At the r2SCAN level, wurtzite CdSe shows a conventional cell volume of 115.7 Å³ and a number of atoms in the cell of 4.
At the r2SCAN level, Ag₄Sc₄Cd₃InAl₄ (Immm, No. 71) shows a conventional cell volume (32 atoms) of 614.7 Å³.